Computed values

La5Sb4S (I4/m) | r²SCAN+rVV10 | rigidity modulus 35.2 GPa | modulus of elasticity in tension 88.5 GPa | Poisson's ratio ν 0.26 | theoretical density 6.12 g/cm³ | hydrostatic bulk modulus 61.2 GPa | elastic anisotropy (universal index) 1.5
Mg5InGa6 (Immm) | r²SCAN | rigidity modulus 20.5 GPa | modulus of elasticity in tension 54.6 GPa | Poisson's ratio ν 0.33 | theoretical density 4.77 g/cm³ | hydrostatic bulk modulus 53.8 GPa | elastic anisotropy (universal index) 0.36
Sr3Se8 (P21/c) | r²SCAN+rVV10 | rigidity modulus 16 GPa | modulus of elasticity in tension 42 GPa
TaNbC (Pnma) | r²SCAN | rigidity modulus 141 GPa | modulus of elasticity in tension 358 GPa | Poisson's ratio ν 0.27 | theoretical density 11.4 g/cm³ | hydrostatic bulk modulus 255 GPa | elastic anisotropy (universal index) 0.20
Ba(SCN)2 (C2/c) | r²SCAN+rVV10 | rigidity modulus 10 GPa | modulus of elasticity in tension 26 GPa
C20H16Cl2N4O8Pt (P-1) | r²SCAN+rVV10 | rigidity modulus 6.8 GPa | modulus of elasticity in tension 18.0 GPa | Poisson's ratio ν 0.33 | theoretical density 2.31 g/cm³ | hydrostatic bulk modulus 16.6 GPa | elastic anisotropy (universal index) 7.5
Nb6PdGa (Pm-3) | r²SCAN | rigidity modulus 72.1 GPa | modulus of elasticity in tension 191 GPa | Poisson's ratio ν 0.33 | theoretical density 8.82 g/cm³ | hydrostatic bulk modulus 184 GPa | elastic anisotropy (universal index) 0.42
B2 YMg (Pm-3m) | r²SCAN | rigidity modulus 26 GPa | modulus of elasticity in tension 66 GPa; vs experiment: shear modulus = 26.8 GPa (Voigt average from measured stiffnesses)
MgPd2In3 (Cmcm) | r²SCAN | rigidity modulus 39.7 GPa | modulus of elasticity in tension 101 GPa | Poisson's ratio ν 0.27 | theoretical density 7.76 g/cm³ | hydrostatic bulk modulus 72.1 GPa | elastic anisotropy (universal index) 0.37
NbWIrPt (Pmmm) | r²SCAN | rigidity modulus 165 GPa | modulus of elasticity in tension 420 GPa | Poisson's ratio ν 0.27 | theoretical density 17.8 g/cm³ | hydrostatic bulk modulus 302 GPa | elastic anisotropy (universal index) 0.84
In23C40F37 (P1), spin polarization neglected | r²SCAN+rVV10 | rigidity modulus 35.2 GPa | modulus of elasticity in tension 89.1 GPa
rock-salt LaO (Fm-3m) | r²SCAN | rigidity modulus 65.9 GPa | modulus of elasticity in tension 170 GPa
Ba3Gd4O9 (R32) | r²SCAN | rigidity modulus 44.4 GPa | modulus of elasticity in tension 117 GPa | Poisson's ratio ν 0.32 | theoretical density 6.94 g/cm³ | hydrostatic bulk modulus 106 GPa | elastic anisotropy (universal index) 0.37
Ba3Mn2S6 (I4/mmm) | r²SCAN+rVV10 | rigidity modulus 23.8 GPa | modulus of elasticity in tension 62.5 GPa | Poisson's ratio ν 0.31 | theoretical density 4.29 g/cm³ | hydrostatic bulk modulus 54.7 GPa | elastic anisotropy (universal index) 0.19
BiNb2O6 (C2/m) | r²SCAN | rigidity modulus 51.7 GPa | modulus of elasticity in tension 136 GPa | Poisson's ratio ν 0.32 | theoretical density 6.37 g/cm³ | hydrostatic bulk modulus 124 GPa | elastic anisotropy (universal index) 0.95
Pd7Cu (Fm-3m) | r²SCAN | rigidity modulus 57.9 GPa | modulus of elasticity in tension 157 GPa | Poisson's ratio ν 0.35 | theoretical density 11.5 g/cm³ | hydrostatic bulk modulus 180 GPa | elastic anisotropy (universal index) 1.4
Rb4La3CeSe8 (R-3m) | r²SCAN+rVV10 | rigidity modulus 21.4 GPa | modulus of elasticity in tension 53.7 GPa | Poisson's ratio ν 0.26 | theoretical density 4.75 g/cm³ | hydrostatic bulk modulus 36.3 GPa | elastic anisotropy (universal index) 0.72
Y2RhSi3 (P63/mmc) | r²SCAN | rigidity modulus 75.6 GPa | modulus of elasticity in tension 185 GPa | Poisson's ratio ν 0.22 | theoretical density 5.31 g/cm³ | hydrostatic bulk modulus 106 GPa | elastic anisotropy (universal index) 0.32
TbNiIn (P-62m) | r²SCAN | rigidity modulus 27.0 GPa | modulus of elasticity in tension 73.8 GPa | Poisson's ratio ν 0.37 | theoretical density 9.20 g/cm³ | hydrostatic bulk modulus 92.4 GPa | elastic anisotropy (universal index) 2.9
Ti5Ta2Nb2 (P-1) | r²SCAN | rigidity modulus 34.8 GPa | modulus of elasticity in tension 96.1 GPa | Poisson's ratio ν 0.38 | theoretical density 8.25 g/cm³ | hydrostatic bulk modulus 134 GPa | elastic anisotropy (universal index) 0.43
α-Cu3V2O8 (P-1) | r²SCAN+rVV10 | rigidity modulus 37 GPa | modulus of elasticity in tension 97 GPa
LaMg2Pt2 (I4/mmm) | r²SCAN | rigidity modulus 23.3 GPa | modulus of elasticity in tension 64.4 GPa | Poisson's ratio ν 0.38 | theoretical density 9.09 g/cm³ | hydrostatic bulk modulus 90.9 GPa | elastic anisotropy (universal index) 0.48
Ti4CrGe3 (P-31m) | r²SCAN | rigidity modulus 83 GPa | modulus of elasticity in tension 205 GPa
Bi4Se3S3 (R3m) | r²SCAN+D4 | rigidity modulus 20 GPa | modulus of elasticity in tension 49 GPa